With r2SCAN+rVV10, we obtain for Fm-3m TbN(100) on Pnma SrGd2O4(001) an interfacial work of separation of 1.89 J/m^2, a minimum interfacial distance of 2.29 Å and a dipole-induced potential shift at the interface of -0.95 eV.

Calculations on YCrF5 in P21/c with r2SCAN+U yield a computed a$_{V}$ (lowest direct gap) of 1.01 eV, a logarithmic volume derivative of the magnetic moment of 0.02 and a hydrostatic bulk modulus of 23.2 GPa.

With r2SCAN with HSE06 band edges, we obtain for C$_\text{N}$ in Ca$_{3}$Ga$_{2}$N$_{4}$ (calcium gallium nitride) in C2/c, No. 15 (8f position, fractional coordinates 0.12, 0.33, 0.02, synthesis conditions most favouring the defect) a defect formation energy of the 0 charge state for E$_{F}$ at the valence band edge of 3.10 eV and a defect formation energy of the -1 charge state for E$_{F}$ at the valence band edge of 4.24 eV.

Calculations on holes in the valence band of Mg$_{2}$Al$_{2}$Te$_{2}$Se$_{3}$ in P-3m1, No. 164 with r2SCAN + SOC yield a peak relaxation-time-normalized power factor at 300 K with S at least 100 μV K⁻¹ in absolute value of 4.7 ×10¹⁰ W/(m K² s).

Calculations on Y2UPuO8 in Pmmm with r²SCAN yield an effective valence band density of states (300 K) of 3.6e+20 cm⁻³, a ΔE to next VB (same spin) of 0.01 eV and an E$_{VBM}$ − E$_{VBM}$(opposite spin) of 0.98 eV.

Calculations on Fe$_{3}$AlSi$_{2}$ (iron aluminum silicide) in P4/mmm, No. 123 with r²SCAN yield an electron-phonon resistivity at 300 K of 8.5 μΩ-cm.

With PET-OMat-S (machine-learned potential), we obtain for La$_{4}$O (lanthanum oxide) in Pm-3m, No. 221 ((110) in-plane biaxial strain of -2.4%) a lowest Γ-point phonon frequency excluding acoustic modes (imaginary reported as negative) of 69.96 cm-1.

With HSE06+D3, we obtain for B2Cl3I3 in Pm a lattice constant a of 6.685 Å, a length of lattice vector b of 7.432 Å, a c of 6.943 Å, a crystal density of 2.775 g/cm³, a mean nearest-neighbour distance of 1.874 Å and a lattice angle β of the conventional cell of 118.1 degrees.

Calculations on SrCaMg2In2 in P-3m1 with r²SCAN yield a formation enthalpy of -0.41 eV/atom.

Calculations on Ba2WAuO6 in C2/m with BEEF-vdW yield a D(E) averaged from about 0.2 eV below to about 0.2 eV above E$_{F}$ of 0.240 states/eV per atom.

Calculations on Sb2TeS2 in C2/m with phonons at Γ and the response to a field (r2SCAN+rVV10) yield a ħω_po of 20 meV.

With r²SCAN, we obtain for intermetallic HfIr$_{2}$Ga in I4/mmm, No. 139 a lowest Γ-point phonon frequency excluding acoustic modes (imaginary reported as negative) of 122.2 cm-1.

Calculations on Ag$_{2}$CrS$_{2}$F in P-3m1, No. 164 with r²SCAN yield a bulk modulus B of 85 GPa.

Calculations on TbNiC$_{2}$ (terbium nickel carbide) in Amm2, No. 38 with r²SCAN yield a shortest C–C bond length of 1.37 Å, a closest Ni–C contact distance of 1.93 Å and a closest Tb–C contact distance of 2.64 Å.

Calculations on HfNi2Pt in Cmcm with r²SCAN yield a 5d-projected local density of states at the Fermi level per eV per hafnium atom of 0.094, a 3d-projected local density of states at the Fermi level per eV per nickel atom of 0.25 and a 5d-projected local density of states at the Fermi level per eV per platinum atom of 0.10.

With r²SCAN, we obtain for intermetallic TiFeGa in P-62m, No. 189 a mean atomic volume of 14.1 Å³ per atom.